| Crystal | Symmetry | Functional | Result |
|---|---|---|---|
| BiCd4O(BO3)3 | Cm | r2SCAN | density-of-states mass of conduction electrons 1.1 m_e; effective density of states in the conduction band at room temperature 3e+19 per cm³; energy separation to the next conduction band 0.92 eV; valence-band hole effective mass 3.8 m_e; density of states effective mass of holes 5.9 m_e; valence-band effective DOS at room temperature 3.6e+20 per cm³ |
| Cs4La3ErS8 | R-3m | r2SCAN+rVV10 | density-of-states mass of conduction electrons 0.85 m_e; effective density of states in the conduction band at room temperature 2e+19 per cm³; energy separation to the next conduction band 0.02 eV; valence-band hole effective mass 1.5 m_e; density of states effective mass of holes 3.2 m_e; valence-band effective DOS at room temperature 1.4e+20 per cm³ |
| K2Ca3Si3O10 | C2/c | r2SCAN | density-of-states mass of conduction electrons 0.46 m_e; effective density of states in the conduction band at room temperature 7.9e+18 per cm³; energy separation to the next conduction band 1.02 eV; valence-band hole effective mass 6.5 m_e; density of states effective mass of holes 8.2 m_e; valence-band effective DOS at room temperature 5.9e+20 per cm³ |
| Ni2Mn3Nb(PO4)6 | P1 | r2SCAN+U | density-of-states mass of conduction electrons 1.5 m_e; effective density of states in the conduction band at room temperature 4.6e+19 per cm³; energy of the next same-spin conduction band above the lowest conduction band 0.41 eV; energy separation to the opposite-spin conduction band minimum 0.11 eV; valence-band hole effective mass 3.5 m_e; density of states effective mass of holes 2.3 m_e |
| Na3Ce2USe6 | C2/m | r2SCAN+rVV10 | density-of-states mass of conduction electrons 1.0 m_e; effective density of states in the conduction band at room temperature 2.5e+19 per cm³; energy of the next same-spin conduction band above the lowest conduction band 0.13 eV; energy separation to the opposite-spin conduction band minimum 0.31 eV; valence-band hole effective mass 12 m_e; density of states effective mass of holes 12 m_e |
| GdDyCu2O4 | P-3m1 | r2SCAN | density-of-states mass of conduction electrons 1.9 m_e; effective density of states in the conduction band at room temperature 6.8e+19 per cm³; energy of the next same-spin conduction band above the lowest conduction band 0.00 eV; valence-band hole effective mass 4.3 m_e; density of states effective mass of holes 14 m_e; valence-band effective DOS at room temperature 1.3e+21 per cm³ |
| CaWN3 | C2/m | r2SCAN | density-of-states mass of conduction electrons 1.8 m_e; effective density of states in the conduction band at room temperature 5.8e+19 per cm³; energy separation to the next conduction band 1.50 eV; valence-band hole effective mass 1.2 m_e; density of states effective mass of holes 2.9 m_e; valence-band effective DOS at room temperature 1.2e+20 per cm³ |
| K2NaIrH6 | Fm-3m | r2SCAN | density-of-states mass of conduction electrons 1.0 m_e; effective density of states in the conduction band at room temperature 2.7e+19 per cm³; energy separation to the next conduction band 3.00 eV; valence-band hole effective mass 44 m_e; energy offset between the first and second valence bands 0.00 eV |